1. Mg5AlSn4 intermetallic (P4/mmm, #123): DFT-r2SCAN wavelength at the reflectance minimum 390 nm, reflectance at the dip 72 %
2. LiZrPd intermetallic (P4/nmm, #129): DFT-r2SCAN wavelength at the reflectance minimum 600 nm, reflectance at the dip 51 %
3. magnesium gallium silicide Mg6GaSi (Amm2, #38): DFT-r2SCAN wavelength at the reflectance minimum 630 nm, reflectance at the dip 68 %
4. ScNi4B4 (P42/nmc): DFT-r2SCAN wavelength at the reflectance minimum 720 nm, reflectance at the dip 51 %